At the SevenNet-0 (machine-learned potential) level, Sr3ZnN [Pm-3m] (remark: without LO-TO splitting) shows a highest phonon wavenumber at q = 0 (without LO–TO splitting) of 217 cm^-1.
At the r²SCAN+rVV10 level, Rb2Pa2PuSe6 [C2/m] shows an absolute local spin moment on Pa including SOC of 1.03 μ_B, an absolute local spin moment on Pu including SOC of 4.91 μ_B and a net spin magnetisation including spin-orbit coupling of 7.69 μB per formula unit.